tetragonal Zr₃Ge (zirconium germanide) (P4₂/n) | DFT-LDA | unit cell volume (32 atoms) 635.2 Å³ | volume per atom 19.85 Å³
Cd2ZnS2Se (P3m1) | PBE+D3(BJ) | unit cell volume 144.6 Å³ | number of atoms in the cell 6 | volume per atom 24.10 Å³
tetragonal Rb₂AgAuH₆ (rubidium silver gold hydride) (I4/mmm) | DFT (PBEsol) | unit cell volume (20 atoms) 301.9 Å³
Ge (germanium) | DFT (PBE) | unit cell volume 191.8 Å³ | number of atoms in the cell 8
tetragonal GaAlO₃ (gallium aluminum oxide) (I4/mcm) | SCAN | unit cell volume 186.2 Å³ | number of formula units Z 4
K5La4Si4O16F (I-4) | r2SCAN meta-GGA | unit cell volume 867.6 Å³ | number of formula units Z 2 | volume per atom 14.46 Å³
orthorhombic Ni₂GeSi (Pmc2₁) | r2SCAN meta-GGA | unit cell volume 100.8 Å³ | number of formula units Z 2
Li5Cu2Al2 (P-3m1) | r2SCAN meta-GGA | unit cell volume (Z = 1) 128.5 Å³
orthorhombic Rb₂ZrO₃ (rubidium metazirconate) (Cmc2₁) | r2SCAN meta-GGA | unit cell volume (24 atoms) 469.7 Å³ | volume per atom 19.57 Å³
rhombohedral HgIn₃Br₃ (mercury indium bromide) (R3̄) | r²SCAN+rVV10 | unit cell volume (hexagonal axes, Z = 6) 1365 Å³
Rb2AgSb (Cmcm) | r2SCAN meta-GGA | unit cell volume 609.0 Å³ | number of atoms in the cell 16 | volume per atom 38.07 Å³
tetragonal Sr₂CrNbO₆ (strontium chromium niobium oxide) (I4/m) | r2SCAN meta-GGA | unit cell volume 244.4 Å³ | number of formula units Z 2